Q: What does HSE06 give for a Zr atom occupying a Sc lattice site in monoclinic ScY5N6 [No. 12]?
A: The donor level (+/0) above E_v is 1.07 eV and the donor ionization energy (+/0) is 0.00 eV.

Task: estimate the r2SCAN+rVV10 with HSE06 band edges result for Al on Zn's site in Sr2ZnBiP [P21/m].
Answer: donor level (+/0) above E_v 0.53 eV and donor ionization energy (+/0) 0.30 eV

Q: What does HSE06 give for a W-site vacancy in triclinic WO3 [No. 2] (site multiplicity 2, Wyckoff letter i, coordinates 0.25, 0.53, 0.72) (remark: further charges may be stable)?
A: The transition level (4+/3+) above E_v is 0.08 eV, the transition level (4+/3+) below E_c is 2.89 eV, the triple donor level (3+/2+) above E_v is 0.69 eV, the triple donor level (3+/2+) below E_c is 2.28 eV, the transition level (2+/2-) above E_v is 1.70 eV and the transition level (2+/2-) below E_c is 1.27 eV.

Task: estimate the r2SCAN with HSE06 band edges result for a Sr-on-In antisite defect in brownmillerite In2Sr2O5 [No. 46] (4b site (0.25, 0.56, 0.03)) (remark: further charges may be stable).
Answer: acceptor ionization energy (0/-) 0.65 eV and acceptor level (0/-) below E_c 1.66 eV

Q: What does DD-RSH-CAM give for a Nb atom occupying a Mo lattice site in monoclinic Mo2HfO8 [No. 15]?
A: The double donor level (2+/+) above E_v is 1.98 eV, the double donor level (2+/+) below E_c is 3.57 eV, the transition level (+/-) above E_v is 2.36 eV and the transition level (+/-) below E_c is 3.19 eV.

Task: estimate the HSE06 result for a F atom occupying an O lattice site in low cordierite Al4Mg2Si5O18 (Wyckoff 8l, x/a = 0.25, y/b = 0.54, z/c = 0).
Answer: transition level (+/-) above E_v 5.14 eV and transition level (+/-) below E_c 1.59 eV

Task: estimate the HSE06 result for Cd on P's site in CdSiP2 [I-42d] (remark: further charges may be stable).
Answer: acceptor ionization energy (0/-) 1.52 eV and acceptor level (0/-) below E_c 0.49 eV

Task: estimate the r2SCAN+rVV10 with HSE06 band edges result for a F atom occupying a Se lattice site in monoclinic Ba6Te3SeS2 [No. 12].
Answer: donor level (+/0) above E_v 2.31 eV and donor ionization energy (+/0) 0.04 eV

Q: What does r²SCAN give for F on O's site in HfO2 [Pca21]?
A: The transition level (+/-) above E_v is 4.70 eV.

Q: What does r2SCAN+rVV10 with HSE06 band edges give for an Ag-site vacancy in tetragonal AgK5O2S [No. 123]?
A: The donor level (+/0) above E_v is 0.86 eV, the donor ionization energy (+/0) is 2.07 eV, the acceptor ionization energy (0/-) is 1.59 eV and the acceptor level (0/-) below E_c is 1.35 eV.

Q: What does r2SCAN+rVV10 with HSE06 band edges give for a Li atom occupying a Hg lattice site in tetragonal ordered Mg0.5Hg0.5Te [No. 122] (remark: further charges may be stable)?
A: The acceptor ionization energy (0/-) is 0.08 eV and the acceptor level (0/-) below E_c is 1.56 eV.

Task: estimate the r2SCAN+rVV10 with HSE06 band edges result for a F atom occupying a Te lattice site in rhombohedral SiAsTe3 [No. 148] (remark: further charges may be stable).
Answer: transition level (+/-) above E_v 0.50 eV, transition level (+/-) below E_c 0.53 eV, transition level (-/3-) above E_v 0.65 eV and transition level (-/3-) below E_c 0.38 eV

Q: What does r2SCAN with HSE06 band edges give for Li on Zn's site in CdZnO2 [Pna21] (remark: further charges may be stable)?
A: The transition level (+/-) above E_v is 0.20 eV and the transition level (+/-) below E_c is 1.40 eV.

Task: estimate the r2SCAN with HSE06 band edges result for an O interstitial in hexagonal Be3SrO4 [No. 190].
Answer: donor level (+/0) above E_v 0.34 eV, donor ionization energy (+/0) 5.38 eV, acceptor ionization energy (0/-) 1.94 eV, acceptor level (0/-) below E_c 3.79 eV, double acceptor level (-/2-) above E_v 2.21 eV and double acceptor level (-/2-) below E_c 3.52 eV

Q: What does DD-RSH-CAM give for Cu vacancy in Cu2ZnSnS4 [Pmn21]?
A: The acceptor ionization energy (0/-) is 0.07 eV and the acceptor level (0/-) below E_c is 1.61 eV.

Q: What does r²SCAN give for an Al atom occupying a La site in a-O60La40 (mean of the individual site values) (remark: the same calculation in HSE06 failed its lab check; a learned potential made the glass)?
A: The donor level (+/0) above E_v is 0.10 eV and the acceptor ionization energy (0/-) is 3.30 eV.

Task: estimate the r2SCAN with HSE06 band edges result for a Ga-on-Be antisite defect in monoclinic GaBeCuSe3 [No. 8] (remark: further charges may be stable).
Answer: transition level (+/-) above E_v 1.51 eV and transition level (+/-) below E_c 0.28 eV

Task: estimate the r2SCAN with HSE06 band edges result for a F atom occupying a Se lattice site in monoclinic HgCu2GeSe2S2 [No. 5].
Answer: donor level (+/0) above E_v 0.75 eV and donor ionization energy (+/0) 0.01 eV

Task: estimate the DD-RSH-CAM result for an O-site vacancy in cubic ZrMg6O8 [No. 225] (24e site (0.24, 0, 0)) (remark: The perfect crystal gains by a distortion that a defect or a carrier set off in another calculation, so it is probably unstable at 0 K, and these numbers are for the undistorted form).
Answer: double acceptor level (-/2-) above E_v 7.61 eV and double acceptor level (-/2-) below E_c 0.52 eV

Task: estimate the r2SCAN with HSE06 band edges result for interstitial Sc in LiScO2 [I41/amd] (remark: further charges may be stable).
Answer: triple donor level (3+/2+) above E_v 4.65 eV, triple donor level (3+/2+) below E_c 1.10 eV, double donor level (2+/+) above E_v 5.04 eV and double donor level (2+/+) below E_c 0.71 eV

Task: estimate the DD-RSH-CAM result for a P atom occupying an O lattice site in cubic Dy2O3 (remark: further charges may be stable; 4f levels left out).
Answer: transition level (+/-) above E_v 4.49 eV and transition level (+/-) below E_c 2.42 eV

Task: estimate the r2SCAN with HSE06 band edges result for a Cd atom occupying a Cu lattice site in cubic Cu3N [No. 221] (remark: further charges may be stable).
Answer: transition level (+/-) above E_v 0.80 eV

Q: What does HSE06 give for an O-site vacancy in tetragonal HfGeO4 [No. 88] (remark: further charges may be stable)?
A: The transition level (2+/0) above E_v is 2.90 eV and the transition level (2+/0) below E_c is 3.34 eV.

Task: estimate the HSE06 result for a Si atom occupying an Al lattice site in cubic ordered AlSb0.75As0.25 [No. 215].
Answer: donor level (+/0) above E_v 1.42 eV and donor ionization energy (+/0) 0.02 eV

Task: estimate the r2SCAN with HSE06 band edges result for a Te interstitial in rhombohedral Mg3TeO6 [No. 148] (remark: further charges may be stable).
Answer: transition level (4+/3+) above E_v 2.86 eV, transition level (4+/3+) below E_c 2.24 eV, triple donor level (3+/2+) above E_v 3.04 eV and triple donor level (3+/2+) below E_c 2.06 eV

Task: estimate the DD-RSH-CAM result for a F atom occupying an O lattice site in trigonal MgCa2BaSi2O8 [No. 147] (2d (1/3, 2/3, z) with z = 0.01).
Answer: transition level (+/-) above E_v 6.88 eV and transition level (+/-) below E_c 1.93 eV

Q: What does r2SCAN with HSE06 band edges give for a Cr atom occupying a Si lattice site in zincblende Ge0.5Si0.5 (remark: further charges may be stable)?
A: The acceptor ionization energy (0/-) is 0.69 eV and the acceptor level (0/-) below E_c is 0.41 eV.

Task: estimate the HSE06 result for Rb vacancy in Rb2TbScTe4 [P2/m] (site 1a at 0 0 0) (remark: further charges may be stable; 4f levels left out).
Answer: acceptor ionization energy (0/-) 0.04 eV and acceptor level (0/-) below E_c 1.68 eV

Q: What does r²SCAN give for a Co atom occupying an Al site in a-O60La20Al20 (mean of the individual site values) (remark: the same calculation in HSE06 failed its lab check; a learned potential made the glass)?
A: The donor level (+/0) above E_v is 0.69 eV, the acceptor ionization energy (0/-) is 1.80 eV and the double acceptor level (-/2-) above E_v is 3.57 eV.

Q: What does r2SCAN with HSE06 band edges give for an Al atom occupying a Zr lattice site in triclinic ordered Hf0.75Zr0.25O2 [No. 1] (remark: further charges may be stable)?
A: The transition level (+/-) above E_v is 1.12 eV and the transition level (+/-) below E_c is 4.66 eV.

Q: What does HSE06 give for a Ge-site vacancy in orthorhombic Cd2GeP4 [No. 62] (remark: further charges may be stable)?
A: The transition level (2+/0) above E_v is 0.39 eV and the transition level (2+/0) below E_c is 0.88 eV.

Task: estimate the r2SCAN+rVV10 with HSE06 band edges result for Sr on Ag's site in AgInGeTe4 [I-4] (remark: further charges may be stable).
Answer: donor level (+/0) above E_v 1.31 eV and donor ionization energy (+/0) 0.04 eV